Computed values

| Crystal | Space group | Theory | Calculated band gap [eV] |
|---|---|---|---|
| GaRhO3 | Cmc2_1 | r2SCAN+rVV10 | 1.7 |